Simulation summary

Mg3ZnS4 (P4/mmm) | MACE-MPA-0 (machine-learned potential) | unit cell volume: 139.7 Å³ | number of formula units Z: 1
Co3Ni (Pmmn) | EAM (force field) | unit cell volume: 91.70 Å³ | number of atoms in the cell: 8
MgCd2Te3 (I-4m2) | r2SCAN meta-GGA | conventional cell volume: 416.8 Å³ | number of atoms in the cell: 12
LaAgZnGa2 (I-4m2) | DFT (PBEsol) | volume of the unit cell: 197.1 Å³ | number of formula units Z: 2
RbNiAsF6 (P3) | DFT (PBEsol) | conventional cell volume (Z = 1): 153.2 Å³
α-PbO2-type SnO2 (Pbcn) | PET-OMat-S (machine-learned potential) | conventional cell volume: 148.5 Å³ | number of atoms in the cell: 12
AlTe (P-3m1) | HSE06+D3 | conventional cell volume (4 atoms): 127.3 Å³ | volume per atom: 31.83 Å³
Sb4PTe7 (P-3m1) | rev-vdW-DF2 | conventional cell volume (Z = 1): 372.0 Å³
ordered Hf2.5Zr0.5N4 (R-3m) | PET-OMat-S (machine-learned potential) | conventional cell volume (hexagonal axes): 561.2 Å³ | number of atoms in the cell: 42
PdCu2Sn (P-6m2) | DFT (PBEsol) | volume of the conventional unit cell: 65.82 Å³ | number of atoms in the cell: 4 | volume per atom: 16.45 Å³
Sn2Ge2Se3Te (Pm) | rev-vdW-DF2 | cell volume V (8 atoms): 226.3 Å³
L12 Fe3Al | revTPSS | conventional cell volume: 46.92 Å³ | number of formula units Z: 1
Mn3CoIr2Si6 (C2/m) | r2SCAN meta-GGA | unit cell volume: 273.1 Å³ | number of atoms in the cell: 24
ZrGe3Si2N8 (Pm) | DFT (PBE) | volume of the conventional unit cell: 178.8 Å³ | number of atoms in the cell: 14
TaNbCr4Mo2 (P-4m2) | r2SCAN meta-GGA | conventional cell volume: 112.4 Å³ | number of atoms in the cell: 8
Li10SiP2Se12 (P42mc) | r2SCAN+D3(BJ) | unit-cell volume (50 atoms): 1081 Å³ | volume per atom: 21.63 Å³